First-principles data

Formula; Space group; System; Theory; (S²σ/τ)_max at room temperature [×10¹⁰ W/(m K² s)]; (S²σ/τ)_max at T = 600 K [×10¹⁰ W/(m K² s)]; (S²σ/τ)_max at T = 900 K [×10¹⁰ W/(m K² s)]
defect chalcopyrite cadmium aluminum selenide; I4̄; electrons in the conduction band; HSE06 with spin–orbit coupling; 1.9; 5.3; 10
thallium periodate; I4₁/a; free holes; r²SCAN with spin–orbit coupling; 17; 28; 34